Computed values

According to PBEsol, rhombohedral AlLiO₆Sn₂ [R3] has a cell volume (hexagonal axes, Z = 3) of 318.3 Å³.
At the r2SCAN-L level, MnSi [Pm-3m] shows a cell volume of 21.40 Å³, a number of atoms in the cell of 2 and a volume per atom of 10.70 Å³.
At the r²SCAN level, cubic AgBa₂Bi [Fm-3m] shows a unit cell volume (Z = 4) of 597.0 Å³.
At the LDA level, monoclinic BiInPTl [Cc] shows a unit cell volume of 497.7 Å³, a number of formula units Z of 4 and a volume per atom of 31.11 Å³.
At the r²SCAN level, tetragonal FH₃K₄ [I4/mmm] shows a unit-cell volume of 341.6 Å³ and a number of formula units Z of 2.
According to PBEsol, monoclinic Y₂O₃ (yttrium oxide) [P2₁/m] has a cell volume (20 atoms) of 268.6 Å³.
At the optB88-vdW level, cubic lead zirconate [Pm-3m] shows a unit cell volume (5 atoms) of 73.39 Å³.
According to PBE, Cs4KAu5 [R-3m] has a cell volume V (hexagonal axes, 30 atoms) of 1460 Å³.